Calculated properties

Crystal & Space group & Case & Functional & Remark & Result \\
\hline
Tl2TiF6 & P-3m1 & electrons & r²SCAN with spin–orbit coupling & The electrons are so heavy that they may hop rather than move in bands, which the calculation assumes & maximum power factor per unit relaxation time (PF/τ) at room temperature 10 ×10¹⁰ W/(m K² s); maximum power factor per unit relaxation time (PF/τ) at 600 K 7.4 ×10¹⁰ W/(m K² s); maximum power factor per unit relaxation time (PF/τ) at 900 K 5.3 ×10¹⁰ W/(m K² s) \\
Sr$_2$MgCrN$_4$ & Pmmn & negative charge carriers (e⁻) & r²SCAN with spin–orbit coupling & The undoped crystal's own electrons and holes change the coefficient by 10 μV/K or more up to 10¹⁸ per cm³ at 900 K, and the second set's often at heavier doping and lower temperature too. Those values hang on the gap, and on giving electrons and holes the same relaxation time. r2SCAN usually makes a gap too narrow. HSE06 gives these bands a gap of 1.97 eV & maximum power factor per unit relaxation time (PF/τ) at room temperature 8.5 ×10¹⁰ W/(m K² s); maximum power factor per unit relaxation time (PF/τ) at 600 K 17 ×10¹⁰ W/(m K² s); maximum power factor per unit relaxation time (PF/τ) at 900 K 24 ×10¹⁰ W/(m K² s) \\
spinel magnesium gallate & - & p-type transport & HSE06 with spin–orbit coupling & - & maximum power factor per unit relaxation time (PF/τ) at room temperature 47 ×10¹⁰ W/(m K² s); maximum power factor per unit relaxation time (PF/τ) at 600 K 61 ×10¹⁰ W/(m K² s); maximum power factor per unit relaxation time (PF/τ) at 900 K 64 ×10¹⁰ W/(m K² s) \\
Tm$_2$O$_2$(CN$_2$) & P$\bar{3}$m1 & p-type transport & HSE06 & - & maximum power factor per unit relaxation time (PF/τ) at room temperature 19 ×10¹⁰ W/(m K² s); maximum power factor per unit relaxation time (PF/τ) at 600 K 37 ×10¹⁰ W/(m K² s); maximum power factor per unit relaxation time (PF/τ) at 900 K 51 ×10¹⁰ W/(m K² s) \\
Ag$_2$AuPS$_4$ & Fmm2 & negative charge carriers (e⁻) & HSE06 with spin–orbit coupling & - & maximum S²σ/τ at room temperature for abs(S) ≥ 100 μV/K 2.7 ×10¹⁰ W/(m K² s); maximum S²σ/τ at 600 K for abs(S) ≥ 100 μV/K 28 ×10¹⁰ W/(m K² s) \\
scheelite LuNbO4 & I41/a & electrons & r²SCAN with spin–orbit coupling & - & maximum power factor per unit relaxation time (PF/τ) at room temperature 24 ×10¹⁰ W/(m K² s); maximum power factor per unit relaxation time (PF/τ) at 600 K 36 ×10¹⁰ W/(m K² s); maximum power factor per unit relaxation time (PF/τ) at 900 K 36 ×10¹⁰ W/(m K² s) \\
CaZrGe2O7 & C2 & holes & r²SCAN with spin–orbit coupling & - & maximum power factor per unit relaxation time (PF/τ) at room temperature 11 ×10¹⁰ W/(m K² s); maximum power factor per unit relaxation time (PF/τ) at 600 K 16 ×10¹⁰ W/(m K² s); maximum power factor per unit relaxation time (PF/τ) at 900 K 17 ×10¹⁰ W/(m K² s) \\
monoclinic indium tantalate & - & negative charge carriers (e⁻) & HSE06 with spin–orbit coupling & - & maximum power factor per unit relaxation time (PF/τ) at room temperature 9.0 ×10¹⁰ W/(m K² s); maximum power factor per unit relaxation time (PF/τ) at 600 K 28 ×10¹⁰ W/(m K² s); maximum power factor per unit relaxation time (PF/τ) at 900 K 49 ×10¹⁰ W/(m K² s) \\
C$_5$H$_{12}$CuIN$_2$S & P$\bar{1}$ & negative charge carriers (e⁻) & r²SCAN with spin–orbit coupling & - & maximum power factor per unit relaxation time (PF/τ) at room temperature 5.4 ×10¹⁰ W/(m K² s); maximum power factor per unit relaxation time (PF/τ) at 600 K 7.1 ×10¹⁰ W/(m K² s); maximum power factor per unit relaxation time (PF/τ) at 900 K 8.6 ×10¹⁰ W/(m K² s) \\
BaGa2Se4 & Cccm & electrons & r²SCAN with spin–orbit coupling & - & maximum S²σ/τ at room temperature for abs(S) ≥ 100 μV/K 2.5 ×10¹⁰ W/(m K² s); maximum S²σ/τ at 600 K for abs(S) ≥ 100 μV/K 6.8 ×10¹⁰ W/(m K² s) \\
Ge$_2$As$_2$Te$_5$ & P$\bar{3}$m1 & negative charge carriers (e⁻) & r²SCAN with spin–orbit coupling & The undoped crystal's own electrons and holes change the coefficient by 10 μV/K or more up to 10¹⁸ per cm³ at 300 K, up to 10¹⁹ at 600 K and up to 10²⁰ at 900 K, and the second set's often at heavier doping and lower temperature too. Those values, of which some even have their sign reversed, hang on the gap, and on giving electrons and holes the same relaxation time. r2SCAN usually makes a gap too narrow. HSE06 gives these bands a gap of 0.37 eV & maximum power factor per unit relaxation time (PF/τ) at room temperature 29 ×10¹⁰ W/(m K² s); maximum power factor per unit relaxation time (PF/τ) at 600 K 81 ×10¹⁰ W/(m K² s); maximum power factor per unit relaxation time (PF/τ) at 900 K 120 ×10¹⁰ W/(m K² s) \\
indium oxide & Pbca & p-type transport & r²SCAN with spin–orbit coupling & The holes are so heavy that they may hop rather than move in bands, which the calculation assumes & maximum power factor per unit relaxation time (PF/τ) at room temperature 20 ×10¹⁰ W/(m K² s) \\
AlGeTe & R-3m & holes & r²SCAN with spin–orbit coupling & The undoped crystal's own electrons and holes change the coefficient by 10 μV/K or more up to 10¹⁸ per cm³ at 900 K, and the second set's often at heavier doping and lower temperature too. Those values hang on the gap, and on giving electrons and holes the same relaxation time. r2SCAN usually makes a gap too narrow. HSE06 gives these bands a gap of 1.19 eV & maximum power factor per unit relaxation time (PF/τ) at room temperature 3.6 ×10¹⁰ W/(m K² s); maximum power factor per unit relaxation time (PF/τ) at 600 K 9.7 ×10¹⁰ W/(m K² s); maximum power factor per unit relaxation time (PF/τ) at 900 K 17 ×10¹⁰ W/(m K² s) \\
BiCu$_2$AlSe$_4$ & I$\bar{4}$2m & p-type transport & r²SCAN with spin–orbit coupling & The undoped crystal's own electrons and holes change the coefficient by 10 μV/K or more up to 10¹⁹ per cm³ at 300 K, up to 10²⁰ at 600 K and up to 10²⁰ at 900 K, and the second set's often at heavier doping and lower temperature too. Those values hang on the gap, and on giving electrons and holes the same relaxation time. r2SCAN usually makes a gap too narrow. HSE06 gives these bands a gap of 0.38 eV & maximum power factor per unit relaxation time (PF/τ) at room temperature 17 ×10¹⁰ W/(m K² s); maximum power factor per unit relaxation time (PF/τ) at 600 K 36 ×10¹⁰ W/(m K² s); maximum power factor per unit relaxation time (PF/τ) at 900 K 44 ×10¹⁰ W/(m K² s) \\
Hf$_2$TiPd$_4$As$_4$ & Pm & negative charge carriers (e⁻) & HSE06 with spin–orbit coupling & - & maximum power factor per unit relaxation time (PF/τ) at room temperature 2.8 ×10¹⁰ W/(m K² s); maximum power factor per unit relaxation time (PF/τ) at 600 K 5.6 ×10¹⁰ W/(m K² s); maximum power factor per unit relaxation time (PF/τ) at 900 K 5.8 ×10¹⁰ W/(m K² s) \\
RbAlF4 & P4/mbm & holes & HSE06 with spin–orbit coupling & - & maximum power factor per unit relaxation time (PF/τ) at room temperature 22 ×10¹⁰ W/(m K² s); maximum power factor per unit relaxation time (PF/τ) at 600 K 29 ×10¹⁰ W/(m K² s); maximum power factor per unit relaxation time (PF/τ) at 900 K 30 ×10¹⁰ W/(m K² s) \\
K2TiHF7 & P21/m & electrons & HSE06 with spin–orbit coupling & The electrons are so heavy that they may hop rather than move in bands, which the calculation assumes & maximum power factor per unit relaxation time (PF/τ) at 600 K 1.4 ×10¹⁰ W/(m K² s); maximum power factor per unit relaxation time (PF/τ) at 900 K 1.1 ×10¹⁰ W/(m K² s) \\
TiGeO$_4$ & I$\bar{4}$m2 & p-type transport & r²SCAN with spin–orbit coupling & - & maximum power factor per unit relaxation time (PF/τ) at room temperature 10 ×10¹⁰ W/(m K² s); maximum power factor per unit relaxation time (PF/τ) at 600 K 30 ×10¹⁰ W/(m K² s); maximum power factor per unit relaxation time (PF/τ) at 900 K 47 ×10¹⁰ W/(m K² s) \\
In$_8$As$_7$P & F$\bar{4}$3m & negative charge carriers (e⁻) & r²SCAN with spin–orbit coupling & The undoped crystal's own electrons and holes change the coefficient by 10 μV/K or more up to 10¹⁸ per cm³ at 600 K and up to 10¹⁸ at 900 K, and the second set's often at heavier doping and lower temperature too. Those values hang on the gap, and on giving electrons and holes the same relaxation time. r2SCAN usually makes a gap too narrow. HSE06 gives these bands a gap of 0.47 eV & maximum power factor per unit relaxation time (PF/τ) at room temperature 0.46 ×10¹⁰ W/(m K² s); maximum power factor per unit relaxation time (PF/τ) at 600 K 1.5 ×10¹⁰ W/(m K² s); maximum power factor per unit relaxation time (PF/τ) at 900 K 3.2 ×10¹⁰ W/(m K² s) \\
perovskite mercury titanate & R$\bar{3}$c & negative charge carriers (e⁻) & HSE06 with spin–orbit coupling & - & maximum power factor per unit relaxation time (PF/τ) at room temperature 3.0 ×10¹⁰ W/(m K² s); maximum power factor per unit relaxation time (PF/τ) at 600 K 11 ×10¹⁰ W/(m K² s); maximum power factor per unit relaxation time (PF/τ) at 900 K 29 ×10¹⁰ W/(m K² s) \\
Ge4TeSe3 & Pmn21 & holes & r²SCAN with spin–orbit coupling & The undoped crystal's own electrons and holes change the coefficient by 10 μV/K or more up to 10¹⁸ per cm³ at 600 K and up to 10¹⁹ at 900 K, and the second set's often at heavier doping and lower temperature too. Those values hang on the gap, and on giving electrons and holes the same relaxation time. r2SCAN usually makes a gap too narrow. HSE06 gives these bands a gap of 0.81 eV & maximum S²σ/τ at room temperature for abs(S) ≥ 100 μV/K 22 ×10¹⁰ W/(m K² s) \\
AgInZrS$_4$ & Imma & p-type transport & r²SCAN with spin–orbit coupling & The undoped crystal's own electrons and holes change the coefficient by 10 μV/K or more up to 10¹⁸ per cm³ at 900 K, and the second set's often at heavier doping and lower temperature too. Those values hang on the gap, and on giving electrons and holes the same relaxation time. r2SCAN usually makes a gap too narrow. HSE06 gives these bands a gap of 1.45 eV & maximum power factor per unit relaxation time (PF/τ) at room temperature 25 ×10¹⁰ W/(m K² s); maximum power factor per unit relaxation time (PF/τ) at 600 K 46 ×10¹⁰ W/(m K² s); maximum power factor per unit relaxation time (PF/τ) at 900 K 58 ×10¹⁰ W/(m K² s) \\
gallium niobate & C2/m & negative charge carriers (e⁻) & HSE06 with spin–orbit coupling & - & maximum power factor per unit relaxation time (PF/τ) at room temperature 14 ×10¹⁰ W/(m K² s); maximum power factor per unit relaxation time (PF/τ) at 600 K 31 ×10¹⁰ W/(m K² s); maximum power factor per unit relaxation time (PF/τ) at 900 K 45 ×10¹⁰ W/(m K² s) \\
weberite-type Y$_3$TaO$_7$ & C222$_1$ & negative charge carriers (e⁻) & r²SCAN with spin–orbit coupling & - & maximum power factor per unit relaxation time (PF/τ) at room temperature 8.7 ×10¹⁰ W/(m K² s); maximum power factor per unit relaxation time (PF/τ) at 600 K 18 ×10¹⁰ W/(m K² s); maximum power factor per unit relaxation time (PF/τ) at 900 K 22 ×10¹⁰ W/(m K² s) \\